Simulation summary

formula & space group & case & method & result \\
\hline
cubic In$_8$GeO$_8$ & Fm$\bar{3}$m & wavelength: 633, thickness: 10 & PBEsol & b* (yellowness/blueness) -15; chroma C* 28; integrated solar absorptance A$_{sol}$ of an optically flat surface 67 %; luminous transmittance in daylight (10 nm film) 64 %; hyperbolic bandwidth 0.00 eV; polarised reflectance contrast ΔR at 633 nm 0 points \\
orthorhombic ScTi$_4$N$_6$ & Cmcm & wavelength: 5000, thickness: 10 & r2SCAN & b* (yellowness/blueness) -8; chroma C* 8; integrated solar absorptance A$_{sol}$ of an optically flat surface 65 %; luminous transmittance in daylight (10 nm film) 56 %; hyperbolic bandwidth 0.36 eV; polarised reflectance contrast ΔR at 5000 nm 50 points \\